Computed values

Formula	Space group	System	Functional	Remark	Result
BiSc6S4	Cmcm	(001) surface, ending in Sc over S	r2SCAN	-	electron work function 3.0 eV
ordered In0.2Al0.8P	Imm2, no. 44	-	GFN1-xTB (tight binding)	-	cell volume per atom 22 Å³/atom
Ca4Ge5Si2	P2/m, no. 10	-	r2SCAN	-	PDOS(E_F) of calcium 3d orbitals per eV per atom of Ca 0.36; PDOS(E_F) of germanium 4s orbitals per eV per atom of Ge 0.047; PDOS(E_F) of germanium 4p orbitals per eV per atom of Ge 0.31; PDOS(E_F) of silicon 3p orbitals per eV per atom of Si 0.26
Sr2CaAg9	R-3m	-	r2SCAN	-	ΔE_f -0.2 eV per atom
Ta6MnFe	I4/mmm	-	r²SCAN with spin–orbit coupling	-	magnetocrystalline anisotropy coefficient -0.90 MJ/m³; E_MCA -0.37 meV per magnetic atom
NaSi3As3	Pbam	-	r2SCAN	-	convex hull distance ΔE_hull 0.0 meV atom⁻¹; cohesive energy 3.66 eV per atom; crystal density 3.33 g/cm^3
hexaindium heptasulfide (In6S7)	P21/m, no. 11	-	r2SCAN	-	46 component of the elastic stiffness tensor in Voigt notation 1.0 GPa
BaPdO3	P63cm, no. 185	-	r2SCAN	-	Ba-projected mean phonon frequency 94 cm^-1; Pd-projected mean phonon frequency 263 cm^-1; O-projected mean phonon frequency 419 cm^-1
TiMnPt2	P4/mmm	-	r2SCAN	-	optical dielectric constant (real part, 633 nm) 9.3; imaginary part of the relative permittivity at 633 nm 40
Pd3Se	Cmcm, no. 63	(112) surface, top layer Pd, then Se	r2SCAN	-	direction-averaged surface stress (tensile positive) 1.8 N/m
CdGaAsSe	R3m	-	mBEEF	-	cell volume per atom 26 Å³/atom
BaSrPdAg	F-43m, no. 216	-	HISS	-	near-Fermi-level density of states (DOS, window half-width ≈ 0.2 eV) 0.496 states/eV per atom; average electron speed at the Fermi level 5.810 10⁵ m/s; G_VRH 12.08 GPa; VRH Young's modulus 31.92 GPa; elastic tensor component C11 53.56 GPa; elastic tensor component C12 17.94 GPa
amorphous germanium-selenium (12 at.% Ge and 88 at.% Se)	-	-	r²SCAN+rVV10	a learned potential made the glass	mass per unit volume 4.194 g/cm^3; elastic modulus 11.575 GPa; average CN 2.237; avg. bond length 2.367 Å; energy of formation ΔE_f -0.017 eV per atom
Pt3Cu5	Cmmm, no. 65	-	r2SCAN	-	perceptual lightness L* 83; CIE a* -1; yellowness (b*) 5; chroma C* 5
Ga2SiS	I-42d	-	the study of doping limits (r²SCAN+rVV10, against HSE06's band edges)	-	n-type doping limit below the CBM 0.55 eV; p-type Fermi-level pinning energy above the valence-band maximum 0.46 eV; higher of the two doping limits, each measured into the gap from its band edge 0.55 eV
Ba4Al3TiO4(PO4)4F4	P-1, no. 2	-	r2SCAN	-	net magnetization 0.0 μB/atom